Computed values

When Bi2ScAlO6 in P4/mmm is calculated with PBE, the unit cell volume (10 atoms) is 121.2 Å³.
When NbTlOBr₄ in C2 is calculated with r²SCAN+rVV10, the volume of the conventional unit cell is 378.4 Å³ and the number of atoms in the cell is 14.